DFT results

| formula | functional | interfacial energy per unit area (γ_int) [J/m²] |
|---|---|---|
| ScB2/6H-SiC(0001) | r²SCAN | 0.82 |
| ZrNi3/BP(001) | r²SCAN | 0.94 |
| TiAl3 on AlGaN2(10-10) | r²SCAN | 0.77 |
| YIn3/AlGaN2(000-1) | r²SCAN | 1.04 |
| NbZn3 on diamond(001) | r²SCAN | 4.22 |
| CoGa3/α-Ga2O3(0001) | r²SCAN | 1.08 |
| Ru2B3 on ZnO(000-1) | r²SCAN | 1.54 |
| NbCr2 on O-terminated diamond(001) | r²SCAN | -4.08 |
| RhO2/H-terminated diamond(110) | r²SCAN | 0.92 |
| ScB2/Ge(100) | r²SCAN | 1.58 |
| Sc5Si3/AlN(10-10) | r²SCAN | 1.18 |
| LaCu2/CdZnTe2(001) | r²SCAN | -0.98 |
| Ir2P/AlGaN2(0001) | r²SCAN | 1.53 |
| Mo2S3/Ga2AsSb(001) | r²SCAN | 0.27 |
| Sc3RuC4/ZnSe(110) | r²SCAN | -0.96 |
| CuTe/GaP(110) | r²SCAN | 0.54 |
| Ir2Si/Si(100), with W segregated at the interface | r²SCAN | 0.08 |
| CoAl/Ga2AsP(110) | r²SCAN | 1.51 |
| IrSi/AlN(000-1) | r²SCAN | 1.95 |
| MgEr/Si(100) | r²SCAN | -0.72 |
| AuGa2/ZnSe(110) | r²SCAN | 1.21 |
| Zr3Au/GaP(110) | r²SCAN | -1.16 |
| WGe2 on ZnO(0001) | r²SCAN | 1.47 |